Simulation summary

formula & symmetry & theory & remark & result \\
\hline
chalcopyrite copper gallium telluride & - & GGA-PBEsol & - & unit cell volume (Z = 4) 428.6 Å³ \\
monoclinic Ni$_3$PtGe$_2$Si$_2$ & Pm, monoclinic & GGA-PBE & - & unit cell volume 110.4 Å³; number of formula units Z 1 \\
monoclinic ZnGa$_2$SiO$_6$ & P2/m, monoclinic & r²SCAN & - & unit cell volume (Z = 8) 825.6 Å³; volume per atom 10.32 Å³ \\
tetragonal LuMnNO & P4/mmm, tetragonal & PET-OMat-S (machine-learned potential) & not the ground state & unit cell volume 50.02 Å³; number of formula units Z 1; volume per atom 12.50 Å³ \\